{"formula": "rocksalt SrS", "sg": "Fm-3m", "xc": "PET-OMAD-S (machine-learned potential)", "cell volume V [Å³]": 212.7, "number of formula units Z": 4}